Ni3S (C2/m, No. 12) (at 10 GPa) was studied in PBEsol+DMFT, where its electronic specific heat coefficient Cel/T equals 13.484 mJ/(mol K²).

B2 RhAl (Pm-3m) was studied in PBEsol+DMFT, where its electronic specific heat coefficient Cel/T equals 1.178 mJ/(mol K²).

The (111) surface of Pd6BBi2 (Fm-3m) (4.8 Å film) was studied in PBEsol+DMFT, where its electronic specific heat coefficient Cel/T equals 17.010 mJ/(mol K²).

Pd2NiTe2 (Ibam, No. 72) was studied in PBEsol+DMFT, where its electronic specific heat coefficient Cel/T equals 7.875 mJ/(mol K²).

TiCuGa2 (P4/mmm, No. 123) was studied in PBEsol+DMFT, where its electronic specific heat coefficient Cel/T equals 4.372 mJ/(mol K²).

Within PBEsol+DMFT, a (001) film of FeRh2Al8 (about 11 Å thick (on the ordered crystal's own axes), with In for the outermost Al) is found to have an electronic specific heat coefficient Cel/T of 15.18 mJ/(mol K²).

Cu3Nb2S8 (P-3m1) was studied in PBEsol+DMFT, where its electronic specific heat coefficient Cel/T equals 26.39 mJ/(mol K²).

Within PBEsol+DMFT, a (001) film of WCr2 (about 13 Å thick) is found to have an electronic specific heat coefficient Cel/T of 22.476 mJ/(mol K²).

Within PBEsol+DMFT, a (010) film of WIrCo2 (about 9 Å thick ({10-10} on the underlying hexagonal axes), with Ru for the outermost Ir) is found to have an electronic specific heat coefficient Cel/T of 19.408 mJ/(mol K²).

Within PBEsol+DMFT, Ti2O (P42/mnm, No. 136) is found to have an electronic specific heat coefficient Cel/T of 5.298 mJ/(mol K²).

PtNi2 (Cmcm, No. 63) was studied in PBEsol+DMFT, where its electronic specific heat coefficient Cel/T equals 33.87 mJ/(mol K²).

Within PBEsol+DMFT, RuCo4Al5 (Cmmm) is found to have an electronic specific heat coefficient Cel/T of 7.77 mJ/(mol K²).

Within PBEsol+DMFT, WMo3P6As2 (Cm, No. 8) is found to have an electronic specific heat coefficient Cel/T of 5.02 mJ/(mol K²).

Within PBEsol+DMFT, TiIr2In (P4/mmm, No. 123) is found to have an electronic specific heat coefficient Cel/T of 4.908 mJ/(mol K²).

Within PBEsol+DMFT, MoPt3 (Pm-3m, No. 221) (+1.5% biaxial strain in the (001) plane, other dimensions held) is found to have an electronic specific heat coefficient Cel/T of 24.168 mJ/(mol K²).

A (100) film of WB (about 10 Å thick, with V for the outermost W) was studied in PBEsol+DMFT, where its electronic specific heat coefficient Cel/T equals 4.614 mJ/(mol K²).